DFT (r2SCAN) gives the P$_\text{Te}$–Na$_\text{Cd}$ pair in cubic CdTe (remark: the host may rearrange around Na_Cd–P_Te(+2); the host may rearrange around Na_Cd–P_Te(0); a lower state of Na_Cd–P_Te(0) may be missing) a (+2/0) charge transition level above the VBM of -0.17 eV.
DFT (r2SCAN) gives the Zr$_\text{La}$–N$_\text{O}$ pair in hexagonal La$_2$O$_3$ (P$\bar{3}$m1) (remark: the host may rearrange around N_O–Zr_La(+5); N_O–Zr_La(+5) may not be converged) a (+5/+3) charge transition level above the VBM of 0.79 eV.
DFT-PBEsol gives CdHg$_3$Se$_4$ (I$\bar{4}$2m) (remark: doubtful) a κ$_L$ (⊥ c, 300 K) of 0.951 W/m-K.
DFT (r2SCAN) predicts that PbCdF4 (P4/mmm) has an E$_{hull}$ of 21 meV per atom, an E$_{coh}$ of 3.74 eV/atom, a density of 7.30 g/cm3 and a formation energy with SOC of -2.439 eV/atom.